First-principles data

When In replacing Mg (In_{Mg}) in Sr₃Mg₂Cu₂As₄ (P3̄m1) (x_In = 25%) is calculated with rSCAN, the theoretical gap between filled and empty levels is 0.000 eV.

We ran r2SCAN on Zr4Nb3 (P21/m) and found that its plasma frequency is 3.16 eV, its rms Fermi velocity is 2.42 ×10⁵ m/s, its resistivity times mean free path is 13.3 ×10⁻¹⁶ Ω m², its lowest plasma frequency is 2.93 eV, its highest plasma frequency is 3.30 eV and its resistivity times mean free path along best axis is 12.3 ×10⁻¹⁶ Ω m².